First-principles data

formula & space group & system & method & result \\
\hline
orthorhombic Ni$_{4}$Si$_{4}$Sr$_{3}$ & Immm & - & r²SCAN & interband contribution to ε$_{2}$ at 0.5 eV 73; interband contribution to ε$_{2}$ at 0.75 eV 38; interband contribution to ε$_{2}$ at 1 eV 36; interband contribution to ε$_{2}$ at 1.25 eV 19; interband contribution to ε$_{2}$ at 1.5 eV 14; interband contribution to ε$_{2}$ at 2 eV 11 \\
orthorhombic As$_{2}$Ba$_{2}$Zn & Ibam & - & r2SCAN+rVV10 and r2SCAN & main Raman peak position 117 cm^-1; area fraction of the most intense Raman line in per cent 45; absolute Raman efficiency of the dominant peak 1600 ×10⁻⁹ per cm per sr; summed Raman efficiency ΣS_i (all peaks) 3700 ×10⁻⁹ per cm per sr; mean ε$_{∞}$ 9.04 \\
cubic Al$_{2}$IrV & Fm$\bar{3}$m & - & r²SCAN & V spin moment magnitude (with SOC) 2.26 Bohr magnetons; total spin magnetic moment with spin-orbit coupling 2.82 μB per formula unit \\
tetragonal gold(I) chloride & I4$_{1}$/amd & - & r2SCAN+rVV10 & compression modulus 24 GPa \\
rhombohedral Ni$_{4}$O$_{8}$Sr & R$\bar{3}$m & start: r²SCAN & G0W0@r2SCAN & spin splitting of the conduction band edge (r2SCAN+G0W0) 0.00 eV; spin splitting ΔE$_{VBM}$ (G₀W₀/r²SCAN) 0.00 eV \\
NbNi3 & Pmmn & at 300 K & r²SCAN & 50% thermal conductivity accumulation frequency 124 cm^-1; 90% thermal conductivity accumulation frequency 210 cm^-1 \\
La2Pd2In & P4/mbm & - & r²SCAN & ħω_p,a 3.4 eV; c-axis plasma frequency 3.7 eV \\
tetragonal Al$_{4}$InRh$_{5}$ & P4/mmm & - & r²SCAN & volume per atom 14 A^3/atom \\
orthorhombic Po$_{3}$Y & Cmcm & - & rev-vdW-DF2 & ρ 8.89 g/cm³; signed distance to the hull of all other phases (positive above) -9 meV per atom; N(E$_{F}$) 0.322 per eV per atom \\
hexagonal cuprous ferrite & - & - & r2SCAN+U & mean phonon frequency ⟨ω⟩ for Cu atoms 158 cm^-1; mean phonon frequency ⟨ω⟩ for Fe atoms 237 cm^-1; mean phonon frequency ⟨ω⟩ for O atoms 457 cm^-1 \\
trigonal P$_{2}$TiV & P$\bar{3}$m1 & - & r²SCAN & principal EFG component V$_{zz}$ at the Ti site -4.15 ×10²¹ V/m²; asymmetry parameter η of the Ti EFG tensor 0.08; unsigned quadrupole coupling constant (QCC) of Ti 24.8 MHz; Ti NQR frequency ν$_{NQR}$ (highest line) 5.30 MHz; principal EFG component V$_{zz}$ at the V site -3.05 ×10²¹ V/m²; asymmetry parameter η of the V EFG tensor 0.25 \\
monoclinic IrLi$_{2}$O$_{6}$Tl$_{2}$ & C2/m & - & r²SCAN & ρλ figure of merit along the worst transport axis 536 ×10⁻¹⁶ Ω m²; transport spin polarisation -100 % \\